First-principles data

formula  symmetry  method  result
LaSbSe  P4/nmm  r2SCAN+rVV10  ε_2^inter(0.5 eV) 0.84; ε_2^inter(1 eV) 11; ε_2^inter(1.25 eV) 11; ε_2^inter(1.5 eV) 5.2; ε_2^inter(2 eV) 3.7
Pd12Zn3As  P4/mmm  r2SCAN meta-GGA  ε_2^inter(0.5 eV) 97; ε_2^inter(0.75 eV) 59; ε_2^inter(1 eV) 41; ε_2^inter(1.25 eV) 38; ε_2^inter(1.5 eV) 28; ε_2^inter(2 eV) 23
Ca3PtAl3Si2  P-62m  r2SCAN meta-GGA  ε_2^inter(3 eV) 19; ε_2^inter(5 eV) 7.3
Y-Au-Al compound YAu3Al2  Cmmm  r2SCAN meta-GGA  ε_2^inter(0.5 eV) 59; ε_2^inter(0.75 eV) 38; ε_2^inter(1 eV) 19; ε_2^inter(1.25 eV) 13; ε_2^inter(1.5 eV) 13; ε_2^inter(2 eV) 14
Ba2Pt6GaSn  C2/m  r2SCAN meta-GGA  ε_2^inter(3 eV) 12; ε_2^inter(5 eV) 4.9
Ta-Rh-Pt compound TaRhPt  Imm2  r2SCAN meta-GGA  ε_2^inter(3 eV) 28; ε_2^inter(5 eV) 12
V-Cr-Fe compound VCrFe6  Pm-3  r2SCAN meta-GGA  ε_2^inter(3 eV) 22; ε_2^inter(5 eV) 7.8
Ag3SiS4  I-42m  r2SCAN meta-GGA  ε_2^inter(0.5 eV) 12; ε_2^inter(0.75 eV) 13; ε_2^inter(1 eV) 8.4; ε_2^inter(1.25 eV) 2.4; ε_2^inter(1.5 eV) 1.5; ε_2^inter(2 eV) 0.63
Co-Ir compound CoIr3  Imm2  r2SCAN meta-GGA  ε_2^inter(3 eV) 24; ε_2^inter(5 eV) 8.7
W-Mo compound WMo3  Immm  r2SCAN meta-GGA  ε_2^inter(0.5 eV) 21; ε_2^inter(0.75 eV) 22; ε_2^inter(1 eV) 21; ε_2^inter(1.25 eV) 18; ε_2^inter(1.5 eV) 21; ε_2^inter(2 eV) 30
Ba2Ag3Sn  Fmmm  r2SCAN meta-GGA  ε_2^inter(0.5 eV) 33; ε_2^inter(0.75 eV) 30; ε_2^inter(1 eV) 25; ε_2^inter(1.25 eV) 26; ε_2^inter(1.5 eV) 20; ε_2^inter(2 eV) 13
AgTe2Se  I4mm  r2SCAN+rVV10  ε_2^inter(0.5 eV) 192; ε_2^inter(0.75 eV) 37; ε_2^inter(1 eV) 17; ε_2^inter(1.25 eV) 14; ε_2^inter(1.5 eV) 18; ε_2^inter(2 eV) 23
Sr-Pd-In compound SrPd2In5  Immm  r2SCAN meta-GGA  ε_2^inter(3 eV) 8.9; ε_2^inter(5 eV) 4.5
Y-Au-Zn compound YAu2Zn4  P4_2/mnm  r2SCAN meta-GGA  ε_2^inter(0.5 eV) 86; ε_2^inter(0.75 eV) 66; ε_2^inter(1 eV) 48; ε_2^inter(1.25 eV) 31; ε_2^inter(1.5 eV) 29; ε_2^inter(2 eV) 21
Ag-Ga-Sn compound Ag6Ga8Sn  R-3  r2SCAN meta-GGA  ε_2^inter(0.5 eV) 169; ε_2^inter(0.75 eV) 106; ε_2^inter(1 eV) 86; ε_2^inter(1.25 eV) 62; ε_2^inter(1.5 eV) 40; ε_2^inter(2 eV) 22
Mg-Ga compound MgGa7  Fm-3m  r2SCAN meta-GGA  ε_2^inter(3 eV) 5.2; ε_2^inter(5 eV) 1.3